| Crystal | Symmetry | System | Functional | Remark | Result |
|---|---|---|---|---|---|
| triclinic K<sub>2</sub>TlTiBr<sub>6</sub> (potassium thallium titanium bromide) | #2 | - | r²SCAN+U+rVV10 | - | electron effective mass along a direction 11° from [100] 2.0 m_0; effective electron mass at 7° to the [1−1−1] direction 3.6 m_0; effective electron mass at 12° to the [01−1] direction 6.5 m_0 |
| I4/mmm NbPd3(001) on F-43m TiPtGe(100) | - | - | r²SCAN+rVV10 with HSE06 band edges | this method failed a lab check: a barrier's change between two metals on one substrate | Schottky barrier height for electrons 1.10 eV; Schottky barrier height for holes 0.40 eV |
| tetragonal ordered MgSe<sub>0.5</sub>Te<sub>0.5</sub> | #122 | -2.4% isotropic strain within the (001) plane | DFT (PBEsol) | - | lowest zone-centre optic mode frequency (negative when imaginary) 53.83 cm^-1; relative permittivity ε<sub>r</sub> (electronic contribution, averaged over directions) 5.292; static refractive index n(0) averaged over directions 2.300; linear birefringence (e-ray index minus o-ray index) 0.019 |
| PrHo3S6 | P21/m | Mg on Ho's site, site 2e at 0.16 0.25 0.59, in the growth that favours it most | r²SCAN with HSE06 band edges | further charges may be stable | energy of defect formation with the Fermi level at the gap centre 0.42 eV |